r2SCAN run on TiAl2Ge [#139] finished: electron occupation of the 3d subshell per titanium atom = 3.2, titanium 3d band centre (filled states only, Fermi level at zero) = -2.10 eV, electron occupation of the 3p subshell per aluminum atom = 2.2, aluminum 3p band centre (filled states only, Fermi level at zero) = -4.38 eV, electron occupation of the 4s subshell per germanium atom = 1.4, germanium 4s band centre (filled states only, Fermi level at zero) = -8.95 eV
r2SCAN run on Ca2Cu7Ga3 [P2/m] finished: electron occupation of the 3d subshell per copper atom = 9.8, copper 3d band centre (filled states only, Fermi level at zero) = -3.20 eV, electron occupation of the 4s subshell per gallium atom = 1.3, gallium 4s band centre (filled states only, Fermi level at zero) = -6.80 eV, electron occupation of the 4p subshell per gallium atom = 2.9, gallium 4p band centre (filled states only, Fermi level at zero) = -3.15 eV
r2SCAN+rVV10 run on InSbS4 [P2/m] finished: electron occupation of the 3p subshell per sulfur atom = 4.5, DOS-weighted average of E − E_VBM over occupied S 3p states = -2.27 eV
r2SCAN run on NpRh2Si2 [#139] finished: electron occupation of the 3p subshell per silicon atom = 2.7, silicon 3p band centre (filled states only, Fermi level at zero) = -3.87 eV
r2SCAN run on Au2AlSn [#11] finished: electron occupation of the 5p subshell per tin atom = 2.5, tin 5p band centre (filled states only, Fermi level at zero) = -3.76 eV
r2SCAN run on Ti5InAl4 [P4/mmm] finished: electron occupation of the 3p subshell per aluminum atom = 2.4, aluminum 3p band centre (filled states only, Fermi level at zero) = -2.96 eV
r2SCAN+rVV10 run on Tl3YSc2Te6 [#12] finished: electron occupation of the 5s subshell per tellurium atom = 1.7, DOS-weighted average of E − E_VBM over occupied Te 5s states = -11.56 eV, electron occupation of the 5p subshell per tellurium atom = 4.6, DOS-weighted average of E − E_VBM over occupied Te 5p states = -3.04 eV
r2SCAN run on BaYInO4 [P21/c] finished: electron occupation of the 5p subshell per indium atom = 0.8, DOS-weighted average of E − E_VBM over occupied In 5p states = -2.83 eV, electron occupation of the 2p subshell per oxygen atom = 5.1, DOS-weighted average of E − E_VBM over occupied O 2p states = -1.53 eV
r2SCAN+U run on potassium nickel trichloride (KNiCl3) [#185] finished: electron occupation of the 3p subshell per potassium atom = 6.0, DOS-weighted average of E − E_VBM over occupied K 3p states = -11.81 eV, electron occupation of the 3d subshell per nickel atom = 8.3, DOS-weighted average of E − E_VBM over occupied Ni 3d states = -2.92 eV, electron occupation of the 3p subshell per chlorine atom = 5.6, DOS-weighted average of E − E_VBM over occupied Cl 3p states = -1.67 eV
r2SCAN+rVV10 run on Ba4SbPO [#107] finished: electron occupation of the 5p subshell per barium atom = 5.9, DOS-weighted average of E − E_VBM over occupied Ba 5p states = -13.24 eV, electron occupation of the 5s subshell per antimony atom = 1.8, DOS-weighted average of E − E_VBM over occupied Sb 5s states = -7.75 eV, electron occupation of the 5p subshell per antimony atom = 4.9, DOS-weighted average of E − E_VBM over occupied Sb 5p states = -0.93 eV
r2SCAN+rVV10 run on C8H10K2N2Zn [#15] finished: electron occupation of the 2p subshell per nitrogen atom = 4.4, DOS-weighted average of E − E_VBM over occupied N 2p states = -3.91 eV, electron occupation of the 1s subshell per hydrogen atom = 0.5, DOS-weighted average of E − E_VBM over occupied H 1s states = -6.39 eV
r2SCAN run on Pb12Ta9O20F29 [#87] finished: electron occupation of the 2p subshell per oxygen atom = 4.9, DOS-weighted average of E − E_VBM over occupied O 2p states = -2.37 eV, electron occupation of the 2p subshell per fluorine atom = 5.6, DOS-weighted average of E − E_VBM over occupied F 2p states = -3.40 eV